hybrid DFT (HSE06) gives the (100) surface of CeFe2P2 in I4/mmm (3.8 Å film) a work function φ of 4.69 eV.

DFT-PBEsol predicts that the (0001) surface plane of hexagonal Mg-Y-Sc compound Mg3YSc3 in P63/m, #176 (film thickness 7.8 Å) has a work function φ of 3.68 eV.

DFT-PBEsol gives the (10-12) surface plane of hexagonal Sc-Mn-Co compound Sc2Mn3Co in P63/mmc, #194 (spin-paired calculation) a work function φ of 3.65 eV.

PBEsol+D3(BJ) gives the (10-10) surface plane of hexagonal Cs-Sn-Bi compound CsSnBi in P63mc, #186 (film thickness 7.9 Å) a work function φ of 3.18 eV.

DFT (r2SCAN) gives the (0001) surface plane of trigonal Ti19C16O4 in P-3m1, #164 a work function φ of 5.98 eV.

DFT-PBEsol gives the (001) surface plane of tetragonal iron thorium nitride FeTh2N4 in I4/mmm, #139 a work function φ of 3.08 eV.

DFT (r2SCAN) gives the (001) surface of Fe11Si in Cmmm (ending in 3 Fe over 3 Fe and 3 Fe) a work function φ of 3.71 eV.

DFT (r2SCAN) gives the (11-20) surface plane of hexagonal scandium iridium zinc germanide Sc3IrZn3Ge2 in P-62m, #189 (Zn-terminated, with 2 Sc beneath) a work function φ of 3.10 eV.

DFT (r2SCAN) predicts that the (001) surface of Hf2Cd in I4/mmm (ending in Hf over Hf) has a work function φ of 4.15 eV.

DFT (r2SCAN) predicts that the (010) surface plane of orthorhombic Zr-Re-Os compound Zr6Re2Os in Cmcm, #63 has a work function φ of 2.93 eV.

DFT (r2SCAN) predicts that the (111) surface of Ta6Co16Si7 in Fm-3m (ending in 3 Ta over 3 Co) has a work function φ of 4.65 eV.

DFT (r2SCAN) predicts that the (001) surface plane of tetragonal barium copper germanide BaCu9Ge4 in I4/mcm, #140 (terminated by a half layer of Ba, with 2 Cu beneath) has a work function φ of 2.91 eV.

r2SCAN+rVV10 predicts that the (10-11) surface plane of hexagonal calcium arsenide Ca5As3 in P63/mcm, #193 (CaAs-terminated, with Ca beneath) has a work function φ of 3.13 eV.

DFT (r2SCAN) predicts that the (010) surface plane of monoclinic lanthanum nickel silicide La3Ni4Si2 in C2/m, #12 (film thickness 8.0 Å) has a work function φ of 3.45 eV.

DFT-PBEsol predicts that the (100) surface plane of tetragonal ScCo2BSi in I4mm, #107 (film thickness 5.4 Å) has a work function φ of 4.41 eV.

DFT-PBEsol gives a nanosheet of silver fluoride (AgF) a work function φ of 7.40 eV.

r2SCAN+rVV10 predicts that the (151) surface plane of orthorhombic tantalum niobium boride Ta3NbB in Cmcm, #63 has a work function φ of 4.05 eV.

DFT (r2SCAN) gives the (10-10) surface of Zr6FeZn2 in P-62m (ending in Zr over Zn) a work function φ of 3.73 eV.

DFT (r2SCAN) gives the (100) surface plane of cubic Mg-Mn-Ni compound MgMnNi4 in F-43m, #216 a work function φ of 4.35 eV.

DFT (r2SCAN) predicts that the (100) surface of Sc3IrO in Cmcm (ending in Sc3IrO over Sc3IrO) has a work function φ of 3.31 eV.

DFT (r2SCAN) predicts that the (110) surface plane of orthorhombic strontium fluoride Sr2F5 in Ibam, #72 has a work function φ of 7.03 eV.

DFT (r2SCAN) predicts that the (112) surface plane of orthorhombic SmGdCrNiSi4 in Pmmn, #59 has a work function φ of 3.82 eV.

DFT (r2SCAN) gives the (0001) surface of Yb2Pb in P63/mmc (ending in YbPb over Yb) a work function φ of 3.37 eV.

DFT (r2SCAN) gives the (101) surface of SrAg2Ge2 in I4/mmm (ending in Sr over Ag) a work function φ of 1.96 eV.

DFT (r2SCAN) predicts that the (107) surface plane of orthorhombic Ba-Ag-Au compound Ba3Ag4Au4 in Immm, #71 has a work function φ of 3.12 eV.

DFT-PBEsol gives the (110) surface plane of tetragonal Hf-Zr-Pd compound HfZr3Pd2 in P4mm, #99 (film thickness 9.3 Å) a work function φ of 3.85 eV.

r2SCAN+rVV10 gives the (110) surface plane of monoclinic strontium lanthanum iodide SrLaI4 in C2/c, #15 (SrI-terminated, with I beneath) a work function φ of 2.31 eV.

hybrid DFT (HSE06) gives the (110) surface plane of tetragonal Ca-La-Y-Ag compound CaLaYAg in P4mm, #99 (film thickness 5.1 Å) a work function φ of 2.72 eV.

r2SCAN+rVV10 gives the (0001) surface of CrTa2Se2S4 in R3m (ending in S over Ta, S and Se) a work function φ of 6.00 eV.

hybrid DFT (HSE06) gives the (110) surface of ZrMnRh2 in Fm-3m (6.6 Å film) a work function φ of 4.26 eV.

DFT-PBEsol gives the (100) surface plane of orthorhombic CuGe2P3 in Imm2, #44 (film thickness 7.6 Å) a work function φ of 5.08 eV.

r2SCAN+D3(BJ) gives a phosphorus atom occupying a tellurium lattice site (6-fold site) in a sheet of As4S3Te3 (site fraction 1/6) (remark: doubtful) a work function φ of 6.01 eV.